First-principles data

With r²SCAN+rVV10, we obtain for P63/mmc Mg(0001) on P63/mcm Sc5Ge3(0001) a work of separation of 1.64 J/m², a shortest distance across of 2.87 Å and a contact potential of 1.43 eV.
With r²SCAN+rVV10, we obtain for a ZnSe (110) (F-43m)/La2O2Te (101) (I4/mmm) stack a work of separation of 0.32 J/m², a shortest distance across of 3.14 Å and an interface dipole of 0.85 eV.
Calculations on P-4m2 InGaAs2(100) [zincblende (110)] on F-43m GaAs(110) with r²SCAN+rVV10 yield a work of separation of 1.63 J/m², a shortest distance across of 2.43 Å and an interface dipole of 0.07 eV.
With r²SCAN+rVV10, we obtain for a MoTe2 (0001) (P63/mmc)/ThS2 (001) (Pnma) stack, lattice match 2 a work of separation of 0.363 J/m², a shortest distance across of 3.30 Å and an interface dipole of -0.294 eV.
Calculations on a Hf2Ge (112) (I4/mcm)/BeSe (110) (F-43m) stack with r²SCAN+rVV10 (remark: this method failed a lab check: work of separation) yield a work of separation of 1.79 J/m².
Calculations on P42/mnm SnO2(110) on R-3m NaTlO2(10-14) with r²SCAN+rVV10 yield a work of separation of 1.74 J/m², a shortest distance across of 2.05 Å and an interface dipole of 2.27 eV.
Calculations on a SrO (100) (Fm-3m)/SiC (110) (F-43m) stack with r²SCAN+rVV10 yield a work of separation of 0.984 J/m², a shortest distance across of 1.64 Å and an interface dipole of -2.07 eV.
Calculations on bilayer TaPd2Te2 with r²SCAN+rVV10 (remark: this method failed a lab check: work of separation) yield a work of separation of 0.369 J/m².
Calculations on B2O3 (01−11) covered by Rh (111) with r²SCAN+rVV10 (remark: this method failed a lab check: a work of adhesion's change between two substrates) yield a work of separation of 0.62 J/m², a work of adhesion (at most twice the metal's surface energy) of 0.62 J/m² and a contact angle of 140 degrees.
With r²SCAN+rVV10, we obtain for a ZnSe (110) (F-43m)/K2O (110) (Fm-3m) stack, lattice match 3 a work of separation of 0.869 J/m², a shortest distance across of 1.84 Å and an interface dipole of 2.67 eV.
Calculations on a TaN (11-20) (P-6m2)/BaCO3 (100) (Pnma) stack with r²SCAN+rVV10 (remark: this method failed a lab check: work of separation) yield a work of separation of 1.12 J/m².
Calculations on a La2O3 (01-11) (P-3m1)/BaCu2S2 (101) (Pnma) stack with r²SCAN+rVV10 yield a work of separation of 1.14 J/m², a shortest distance across of 2.10 Å and an interface dipole of -1.47 eV.
With r²SCAN+rVV10, we obtain for a Pt (100) (Fm-3m)/TaON (111) (P21/c) stack (remark: this method failed a lab check: work of separation) a work of separation of 2.09 J/m².
Calculations on a MoO2 (100) (P42/mnm)/W (100) (Im-3m) stack, lattice match 4 with r²SCAN+rVV10 yield a work of separation of 3.38 J/m², a shortest distance across of 1.91 Å and a contact potential of 1.96 eV.
Calculations on a Mo (111) (Im-3m)/Ba4Sb2O (001) (I4/mmm) stack with r²SCAN+rVV10 (remark: this method failed a lab check: work of separation) yield a work of separation of 1.32 J/m².
With r²SCAN+rVV10, we obtain for a ZnCr2O4 (100) (Fd-3m)/ZnGa2O4 (100) (Fd-3m) stack a work of separation of 5.44 J/m², a shortest distance across of 1.98 Å and an interface dipole of -0.608 eV.
Calculations on a Hf (0001) (P63/mmc)/MoP (0001) (P-6m2) stack, lattice match 4 with r²SCAN+rVV10 yield a work of separation of 5.36 J/m², a shortest distance across of 2.57 Å and a contact potential of -1.20 eV.
With r²SCAN+rVV10, we obtain for Rh(111) on B-ended TiB2(0001) (aluminium diboride structure) (remark: this method failed its lab check) a work of separation of 5.25 J/m², a work of adhesion (at most twice the metal's surface energy) of 5.25 J/m² and a contact angle of 15 degrees.
Calculations on P63mc MoN(11-20) on Fm-3m Au(111), fit 2 with r²SCAN+rVV10 yield a work of separation of 2.25 J/m², a shortest distance across of 2.53 Å and a contact potential of -1.10 eV.
Calculations on a V (110) (Im-3m)/NiSi2 (111) (Fm-3m) stack with r²SCAN+rVV10 yield a work of separation of 3.89 J/m², a shortest distance across of 2.36 Å and a contact potential of 0.32 eV.
Calculations on a FeNi3 (100) (Pm-3m)/MoP (10-10) (P-6m2) stack with r²SCAN+rVV10 yield a work of separation of 4.27 J/m², a shortest distance across of 2.10 Å and a contact potential of -0.68 eV.
With r²SCAN+rVV10, we obtain for Sc2O3 (110) covered by Co (0001) (remark: this method failed a lab check: a work of adhesion's change between two substrates) a work of separation of 1.30 J/m², a work of adhesion (at most twice the metal's surface energy) of 1.30 J/m² and a contact angle of 119 degrees.
With r²SCAN+rVV10, we obtain for a Ti2AlC (0001) (P63/mmc)/YB2 (10-11) (P6/mmm) stack a work of separation of 3.41 J/m², a shortest distance across of 2.22 Å and a contact potential of 1.22 eV.
With r²SCAN+rVV10, we obtain for P21/m HfSe3(001) on R-3m Th3N4(01-15) a work of separation of 0.72 J/m², a shortest distance across of 2.99 Å and an interface dipole of 1.86 eV.